Formula  Space group  Functional  Theoretical smallest direct gap [eV]
Fr2CuAmBr6  Fm-3m  HSE06 hybrid DFT  1.09